DFT results

Compound & Space group & Theory & Result \\
\hline
SrIr2P2 & P3121 & DFT (r2SCAN) & unit cell volume 278.7 Å³; number of formula units Z 3 \\
cesium tribromide & R$\bar{3}$m & r²SCAN+rVV10+SOC & unit cell volume (hexagonal axes) 431.5 Å³; number of formula units Z 3 \\
magnesium chromium iron oxide (MgCr$_{3}$Fe$_{2}$O$_{8}$) & Cm & PBE+U & unit cell volume 309.4 Å³; number of formula units Z 2; volume per atom 11.05 Å³ \\
MgSnSSe & P$\bar{4}$m2 & HISS+SOC & unit cell volume (Z = 2) 237.1 Å³; volume per atom 29.63 Å³ \\